O₉P₃Ru in C2/c by r²SCAN => B0 73 GPa
NaMg₄V₃O₁₂ (sodium magnesium vanadium oxide) in I-42d by r²SCAN => principal component of the electric field gradient at the sodium site 0.51 ×10²¹ V/m², EFG asymmetry parameter η at the Na site 0.00, Na quadrupolar coupling constant CQ (absolute value) 1.29 MHz, maximum sodium nuclear quadrupole resonance (NQR) frequency 0.646 MHz